| formula | symmetry | theory | dense-line contrast of the mask [%] | mask ΔBF between two pitches [nm] |
|---|---|---|---|---|
| HfZr₂O | Pnna | Meep, on r2SCAN+rVV10 | 94.5 | 9.0 |